The (001) surface of NaB6 in Cmmm was studied in RPBE, where its adsorption energy of intact N₂ (RPBE) equals -0.18 eV.
CaAcAsTe in #160 was studied in r²SCAN+rVV10, where its energy above the convex hull equals 49 meV atom⁻¹, its cohesive energy per atom equals 4.71 eV atom⁻¹, its density equals 5.96 g/cc and its formation energy per atom including spin-orbit coupling equals -1.799 eV atom⁻¹.